Calculated properties

| Crystal | Space group | Method | Remark | Result |
|---|---|---|---|---|
| WN | Pm-3m | r²SCAN | - | lowest optical phonon at the zone centre (negative if imaginary) 121.0 cm⁻¹; mean linear thermal expansion coefficient at 300 K 4.639 10⁻⁶/K; mean Grüneisen parameter at 300 K 1.920; heat capacity at constant pressure at 300 K 38.06 J/(mol K); entropy at 298.15 K 42.28 J/(mol K) |
| amorphous Ta0.52Ba0.19Ti0.17Ge0.12O2.07 | - | r2SCAN+rVV10 | a learned potential made the glass | vibrational entropy at 300 K 2.57 k_B per atom; zero-point energy 69.5 meV/atom |
| W5Ge3 | I4/mcm | r²SCAN | - | isochoric heat capacity (50 K) 65.6 J/(mol K); isochoric heat capacity (100 K) 132.8 J/(mol K); isochoric heat capacity (200 K) 176.8 J/(mol K); isochoric heat capacity (298 K) 188.8 J/(mol K); isochoric heat capacity (600 K) 196.8 J/(mol K); isochoric heat capacity (1000 K) 198.4 J/(mol K) |
| rhombohedral AlBiO3 | R3c, rhombohedral | PET-OMAD-S (machine-learned potential) | - | mean linear thermal expansion coefficient at 300 K 5.860 10⁻⁶/K; mean Grüneisen parameter at 300 K 0.809; heat capacity at constant pressure at 300 K 97.00 J/(mol K); entropy at 298.15 K 102.25 J/(mol K) |
| Ir2ZnSn2 | Immm | r²SCAN | - | energy above hull 77 meV/atom; cohesive energy 4.65 eV/atom; states at Fermi level 0.38 per eV per atom; unenhanced Sommerfeld coefficient 4.50 mJ/(mol K²); density 12.91 g/cm³; formation energy with spin-orbit coupling -0.177 eV/atom |
| CeCoCsSe3 | Cmcm, orthorhombic | r2SCAN+rVV10 | - | energy above hull 0.0 meV/atom; cohesive energy 4.49 eV/atom; states at Fermi level 0.41 per eV per atom; unenhanced Sommerfeld coefficient 5.82 mJ/(mol K²); density 5.17 g/cm³ |
| BaYInO4 | P21/c | r²SCAN | - | isochoric heat capacity (50 K) 31.5 J/(mol K); isochoric heat capacity (100 K) 74.9 J/(mol K); isochoric heat capacity (200 K) 125.3 J/(mol K); isochoric heat capacity (298 K) 147.0 J/(mol K); isochoric heat capacity (600 K) 166.6 J/(mol K); isochoric heat capacity (1000 K) 171.5 J/(mol K) |
| Ga12Mn | Im-3m, cubic | r²SCAN | - | energy above hull 62 meV/atom; cohesive energy 2.86 eV/atom; states at Fermi level 0.29 per eV per atom; unenhanced Sommerfeld coefficient 8.8 mJ/(mol K²); density 6.46 g/cm³ |
| S4SnV | P2/m, monoclinic | PBEsol+DMFT | - | electronic heat capacity coefficient γ 23.268 mJ/(mol K²) |
| Au8Al3 with Sn substituted for 6 of the 12 Al atoms | - | r²SCAN | it fails the test of stability | volume change on forming from the elements -0.12 %; heat of formation -0.1458 eV/atom; energy above competing phases 0.0515 eV/atom |
| FeSn2 with Al substituted for 8 of the 16 Sn atoms | - | r²SCAN | it fails the test of stability | volume change on forming from the elements -6.63 %; heat of formation -0.0197 eV/atom; energy above competing phases 0.091 eV/atom |
| Cu3S2Te2 | C2/m, monoclinic | r²SCAN | - | energy above hull 62 meV/atom; cohesive energy 3.29 eV/atom; states at Fermi level 0.50 per eV per atom; unenhanced Sommerfeld coefficient 8.26 mJ/(mol K²); density 5.91 g/cm³; formation energy with spin-orbit coupling -0.131 eV/atom |
| In4La2Y3 | P2_1/c, monoclinic | r²SCAN | - | energy above hull 0.0 meV/atom; cohesive energy 3.95 eV/atom; states at Fermi level 0.62 per eV per atom; unenhanced Sommerfeld coefficient 13.14 mJ/(mol K²); density 6.03 g/cm³ |
| As2Sc2Zr | P4/mbm, tetragonal | r²SCAN | - | energy above hull 83 meV/atom; cohesive energy 5.12 eV/atom; states at Fermi level 0.50 per eV per atom; unenhanced Sommerfeld coefficient 5.95 mJ/(mol K²); density 5.59 g/cm³ |
| LaYScMg | F-43m | r²SCAN | - | energy above hull 86 meV/atom; cohesive energy 3.42 eV/atom; states at Fermi level 1.27 per eV per atom; unenhanced Sommerfeld coefficient 11.96 mJ/(mol K²); density 4.16 g/cm³ |
| Co3O14P4Sr | P2_1/c, monoclinic | r2SCAN+U | - | vibrational entropy (50 K) 20 J/(mol K); vibrational entropy (100 K) 88 J/(mol K); vibrational entropy (200 K) 238 J/(mol K); vibrational entropy (298 K) 367 J/(mol K); vibrational entropy (600 K) 662 J/(mol K); vibrational entropy (1000 K) 917 J/(mol K) |